[r²SCAN] LaAl (Cmcm): bulk modulus = 55 GPa
[r²SCAN] CuPS₃ (P4₂/mnm): bulk modulus = 32 GPa
[r²SCAN] AgZn2GaO4 (I-42m): bulk modulus = 136 GPa
[r2SCAN+rVV10] CBTSe (BaCu₂SnSe₄) (Ama2): bulk modulus = 44 GPa
[PBE+D3] rocksalt europium selenide (Fm3̄m): bulk modulus = 49 GPa; vs experiment: bulk modulus = 53 GPa (cubic)
[r2SCAN+rVV10] Sc2SeS2 (C2/m): bulk modulus = 62 GPa
[r2SCAN+U] Mg₂MnSbO₆ (P1): bulk modulus = 168 GPa
[r²SCAN] Zr₁₁Os₄ (Fm3̄m): bulk modulus = 143 GPa
[r²SCAN] AcRh2Si2 (P21/c): bulk modulus = 131 GPa
[r²SCAN] CaLaAgGa (F4̄3m): bulk modulus = 51 GPa
[r²SCAN] arsenopyrite-type FeSbS: bulk modulus = 128 GPa
[r²SCAN] double perovskite Ba₂ErSbO₆: bulk modulus = 149 GPa
[r2SCAN+rVV10] Mn₂TiS₆ (P3̄m1): bulk modulus = 40 GPa
[r²SCAN] Zn₄SSe₂Te (I4̄): bulk modulus = 63 GPa
[r²SCAN] Y3Mg3Pd2Zn (P-62m): bulk modulus = 69 GPa
[r²SCAN] Sc₃MgPt₂ (Fd3̄m): bulk modulus = 103 GPa
[r²SCAN] BaMg₂Al (Cmcm): bulk modulus = 28 GPa
[r2SCAN+U] BaIn₂CrF₈ (P1̄): bulk modulus = 42 GPa
[r²SCAN] SrLaZn₂ (P4/mmm): bulk modulus = 37 GPa
[r²SCAN] Rh₃Pt₅ (I4̄m2): bulk modulus = 236 GPa
[r²SCAN] VMnRuIr (F4̄3m): bulk modulus = 246 GPa
[SevenNet-0 (machine-learned potential)] LaPd₂Pt₂Ag (Imm2): bulk modulus = 138 GPa
[r2SCAN+rVV10] NbSeI3 (C2/c): bulk modulus = 18 GPa
[GGA-PBEsol] In5P3As2 (R-3m): bulk modulus = 79 GPa